crystal  space group  case  functional  remark  result
Zr3Rh2Zn  P4/mmm  -  r2SCAN  -  width of the hyperbolic frequency range 0.00 eV; average interband ε₂ between 800 and 2500 nm 43
triclinic C4H10ClNO  P-1  -  r2SCAN+rVV10  -  me* at 9° from [01−1] 0.76 mₑ; electron mass 18° off the a-axis 1.4 mₑ; me* at 9° from [111] 10 mₑ
fresnoite (TiBa2Si2O8)  -  H_i, at the allowed chemical potentials that minimize its formation energy  r2SCAN with HSE06 band edges  -  formation energy (EF = Eg/2) 0.55 eV
La4CBi2  P21/m  -  r2SCAN+rVV10  -  centre of gravity of the occupied Bi 6s states with respect to the Fermi energy -10.95 eV; number of 6p electrons per bismuth atom in filled states 3.7; centre of gravity of the occupied Bi 6p states with respect to the Fermi energy -2.48 eV
monoclinic KLi2O3H3  P21/m  -  r2SCAN+rVV10  -  shear modulus 21.4 GPa; E-modulus 54.3 GPa; Poisson's coefficient ν 0.27; D_calc 2.09 g/cm³; bulk modulus B 38.9 GPa; AU 0.50
KAs4O6Cl  P6/mmm  -  r2SCAN+rVV10  -  compression modulus 49 GPa
tetragonal TiHfGe  I4/mmm  -  r2SCAN  -  net magnetization 0.00 μ_B/atom
orthorhombic Mg5N2Te2  Pbam  (100) surface plane  r2SCAN+rVV10  -  surface formation energy 0.87 J/m2
cubic Co2Si  Fm-3m  -1% equibiaxial strain in (001)  HSE06  doubtful; without LO-TO splitting  highest optical phonon frequency at Γ 440 cm^-1
tetragonal Zn2Y2Se5  I-4m2  -  r2SCAN+rVV10  -  E_f -1.44 eV per atom
rhombohedral IrRu2Ba3O9  R-3m  -  r2SCAN  -  max. atomic-sphere spin moment ms 1.08 Bohr magnetons
tetragonal RhLaP  I41md  -  r2SCAN+rVV10  -  volume 20.3 A^3/atom
film of Gd3Si5 on 6H-SiC(0001)  -  -  r2SCAN with HSE06 band edges  this method failed its lab check; 4f levels left out  barrier height ΦBn 0.63 eV; barrier height ΦBp 2.28 eV
Nb2Ni7  C2/m  -  r2SCAN  -  elastic modulus c46 10.4 GPa
triclinic Mg7CaSi8As16  P1  -  HSE06  -  theoretical energy gap 2.09 eV
hexagonal Mn3Mg2O8  P63mc  (10-12) surface plane  r2SCAN+U  may be polar  surface formation energy 1.43 J/m2
monoclinic C10H4Br2N4S4  P21/c  at 3 GPa  rVV10  doubtful  reciprocal of the direction-averaged inverse hole effective mass 1.098 mₑ
cubic RhNi5Se8  F-43m  -  r2SCAN  -  net magnetization 0.04 μ_B/atom
I4/mmm Ba4Sb2O(101) on P21/c BaO2H2(10-1)  -  -  r2SCAN+rVV10  -  separation work 0.748 J/m2; shortest interfacial contact distance 2.50 Å; interfacial dipole shift 0.253 eV
orthorhombic CaSrH4  Pnma  -  r2SCAN  -  number of 1s electrons per hydrogen atom in filled states 1.6; barycentre of the filled part of the H 1s band referenced to the valence band edge Ev -1.40 eV
weissbergite (TlSbS2)  P-1  -  r2SCAN+rVV10  -  elastic modulus c24 2.4 GPa; elastic modulus c25 -1.4 GPa; elastic modulus c26 2.3 GPa; elastic modulus c34 -10.8 GPa; elastic modulus c35 -0.1 GPa; elastic modulus c36 -1.3 GPa
hexagonal NiLi2Si3  P63/mmc  -  r2SCAN  -  E_f -0.34 eV per atom
orthorhombic Hg2Cu2SiSe5  C2221  -  r2SCAN+rVV10  -  volume 23.4 A^3/atom
cubic Nb3Al2C(110)/cubic SiGe(110) interface  -  -  r2SCAN+rVV10  this method failed a lab check: work of separation  separation work 2.74 J/m2
monoclinic ZnMnF4  P21/c  (010) surface plane, 7.2 Å slab  HSE06  not the ground state  theoretical energy gap 4.13 eV
In2AsSe  R-3m  -  r2SCAN  -  closest In–As contact distance 2.81 Å; closest In–Se contact distance 2.94 Å
monoclinic SnHgAg2Te2Se2  C2  (100) surface plane, terminated by a half layer of Ag, with Te beneath, from the bulk band edges  HSE06  -  CBM depth below vacuum 4.77 eV
tetragonal ZrZnCu2S4  I-42m  -  r2SCAN  -  wavenumber of the highest-lying longitudinal polar phonon 392 cm^-1
smithsonite (ZnCO3)  R-3c  -  r2SCAN with spin–orbit coupling  -  band gap Eg including spin-orbit coupling (r2SCAN) 4.41 eV
triclinic C6H18B10O2  P-1  -  r2SCAN+rVV10  -  number of 2p electrons per oxygen atom in filled states 4.6; barycentre of the filled part of the O 2p band referenced to the valence band edge Ev -3.02 eV
cubic Al5Bi3O12  Ia-3d  Bi_i, at the allowed chemical potentials that minimize its formation energy  r2SCAN with HSE06 band edges  -  defect formation energy at the valence band maximum (q = -2) 15.27 eV; defect formation energy at the valence band maximum (q = -3) 18.20 eV
rhombohedral PtCdLa2O6  R-3  uniaxial ε_[1-100] = +2.4%, ε⊥ = 0  r2SCAN  -  theoretical Eg^dir 2.074 eV